At the r²SCAN level, rhombohedral Cu4SbP10 (10-11) (No. 160) shows a molecular H2 adsorption energy (DFT, r2SCAN) of -0.20 eV.